Calculated properties

r2SCAN+rVV10 gives Tl15Sr16AuBr32Cl16 in P2 a volume of the conventional unit cell of 2643 Å³ and a number of atoms in the cell of 80. r²SCAN predicts that K6SrI8 in Fm-3m has a unit cell volume of 2840 Å³ and a number of atoms in the cell of 60. PBEsol predicts that Pt3Ag2 in P-3m1 has a unit cell volume (5 atoms) of 77.60 Å³. r²SCAN gives YMnCuP2 in I-4m2 (remark: not the ground state; doubtful: it relaxed to a cell whose proportions differ from the given one's by over 8%) a unit cell volume of 161.7 Å³ and a number of formula units Z of 2.